r²SCAN+U+rVV10 predicts that TaMoO5 (space group C2/c, #15) has a formation energy from the elements of -2.52 eV per atom. r²SCAN+rVV10 predicts that KErTe4 (space group P4/nbm, #125) has a formation energy from the elements of -1.08 eV per atom. r2SCAN meta-GGA predicts that RbSmO2 (space group R-3m) has a formation energy from the elements of -2.86 eV per atom. BEEF-vdW gives CdHgSeTe (space group Pm) a formation energy from the elements of -0.28 eV per atom. r²SCAN+U predicts that Fe2(C2O4)(HPO4)2·4H2O (space group P2_1/c, #14) has a formation energy from the elements of -1.54 eV per atom. optB88-vdW predicts that VTi2S3Se3 (space group P3m1, #156) (remark: doubtful: it includes the strain energy of another functional's geometry) has a formation energy from the elements of -1.20 eV per atom. r²SCAN+U+rVV10 predicts that FrFeI3 (space group C2/c, #15) has a formation energy from the elements of -0.99 eV per atom. DFT (PBEsol) predicts that ordered W0.5Mo0.5Si1.25Ge0.75 (space group I4mm, #107) has a formation energy from the elements of -0.36 eV per atom.